DFT (r2SCAN) predicts that ScRuRhGa (#47) has a cell volume V (4 atoms) of 58.92 Å³.